Computed values

With r2SCAN meta-GGA, we obtain for GaAu3Ag4 (Immm, orthorhombic) an energy above hull of 79 meV/atom, a cohesive energy of 3.10 eV/atom, a states at Fermi level of 0.28 per eV per atom, an unenhanced Sommerfeld coefficient of 5.20 mJ/(mol K²), a density of 13.1 g/cm³ and a formation energy with spin-orbit coupling of -0.025 eV/atom.
Calculations on InZn2Sr (Pmma, orthorhombic) with r2SCAN meta-GGA yield an energy above hull of 47 meV/atom, a cohesive energy of 2.14 eV/atom, a states at Fermi level of 0.42 per eV per atom, an unenhanced Sommerfeld coefficient of 3.96 mJ/(mol K²) and a density of 5.98 g/cm³.
Calculations on Zn9Co3Sc (C2/m, monoclinic) with r2SCAN meta-GGA yield an energy above hull of 13 meV/atom, a cohesive energy of 2.56 eV/atom, a states at Fermi level of 0.45 per eV per atom, an unenhanced Sommerfeld coefficient of 13.7 mJ/(mol K²) and a density of 7.49 g/cm³.
Calculations on ZnPtNi4 (Cmmm, orthorhombic) with r2SCAN meta-GGA yield an energy above hull of 64 meV/atom, a cohesive energy of 4.44 eV/atom, a states at Fermi level of 0.93 per eV per atom, an unenhanced Sommerfeld coefficient of 13.14 mJ/(mol K²), a density of 11.61 g/cm³ and a formation energy with spin-orbit coupling of -0.141 eV/atom.
Calculations on BiCo4In4Sb3 (P-43m, cubic) (ε_[110] = +1%, uniaxial) with PBEsol+DMFT yield an electronic heat capacity coefficient γ of 16.60 mJ/(mol K²).
Calculations on InWBa3P4 (C2/c, monoclinic) with PET-MAD, harmonic, at constant volume, on a structure that the potential relaxed and DFT didn't yield a harmonic heat capacity at 298 K by a learned potential of 209.7 J/(mol K).
With r2SCAN meta-GGA, we obtain for Cu2Ir (P-3m1, trigonal) an energy above hull of 56 meV/atom, a cohesive energy of 4.92 eV/atom, a states at Fermi level of 0.65 per eV per atom, an unenhanced Sommerfeld coefficient of 4.62 mJ/(mol K²), a density of 13.97 g/cm³ and a formation energy with spin-orbit coupling of 0.044 eV/atom.
With PBEsol+DMFT, we obtain for Sn3Mo2Sb (Fmm2, orthorhombic) an electronic heat capacity coefficient γ of 8.466 mJ/(mol K²).
Calculations on PdMgBa6 (Amm2, orthorhombic) with r2SCAN meta-GGA yield an energy above hull of 51 meV/atom, a cohesive energy of 2.40 eV/atom, a states at Fermi level of 0.58 per eV per atom, an unenhanced Sommerfeld coefficient of 11.04 mJ/(mol K²) and a density of 3.78 g/cm³.
With r2SCAN+rVV10, we obtain for Bi2PtBa2 (C2/m, monoclinic) an energy above hull of 52 meV/atom, a cohesive energy of 4.05 eV/atom, a states at Fermi level of 0.41 per eV per atom, an unenhanced Sommerfeld coefficient of 4.85 mJ/(mol K²), a density of 8.75 g/cm³ and a formation energy with spin-orbit coupling of -0.894 eV/atom.
With r2SCAN+rVV10, we obtain for a-Zr0.36La0.26Si0.26Hf0.12O1.87 (remark: a learned potential made the glass) a vibrational entropy at 300 K of 2.35 k_B per atom and a zero-point energy of 73.3 meV/atom.
Calculations on W5Ge3 (I4/mcm, tetragonal) with r2SCAN meta-GGA yield an isochoric heat capacity (50 K) of 65.6 J/(mol K), an isochoric heat capacity (100 K) of 132.8 J/(mol K), an isochoric heat capacity (200 K) of 176.8 J/(mol K), an isochoric heat capacity (298 K) of 188.8 J/(mol K), an isochoric heat capacity (600 K) of 196.8 J/(mol K) and an isochoric heat capacity (1000 K) of 198.4 J/(mol K).
With r2SCAN meta-GGA, we obtain for Cu3Pt3Ni2 (Immm, orthorhombic) an energy above hull of 42 meV/atom, a cohesive energy of 4.86 eV/atom, a states at Fermi level of 0.71 per eV per atom, an unenhanced Sommerfeld coefficient of 13.44 mJ/(mol K²), a density of 14.47 g/cm³ and a formation energy with spin-orbit coupling of -0.098 eV/atom.
Calculations on Y4SiAsTe2 (P2/m, monoclinic) with r2SCAN+rVV10 yield an energy above hull of 0.0 meV/atom, a cohesive energy of 5.35 eV/atom, a states at Fermi level of 0.27 per eV per atom, an unenhanced Sommerfeld coefficient of 5.04 mJ/(mol K²), a density of 5.50 g/cm³ and a formation energy with spin-orbit coupling of -1.563 eV/atom.
Calculations on amorphous In40Sn34Si26 oxide with r2SCAN+rVV10 (remark: a learned potential made the glass) yield a vibrational entropy at 300 K of 2.30 k_B per atom and a zero-point energy of 75.5 meV/atom.
Calculations on InTi3 (110) (Fm-3m, cubic) (t_film = 6.9 Å) with PBEsol+DMFT yield an electronic heat capacity coefficient γ of 49.36 mJ/(mol K²).